Computed values

crystal; symmetry; functional; magnetization M [μB per atom]
Ba3K3AsP2; P-62m, no. 189; r2SCAN; 0.00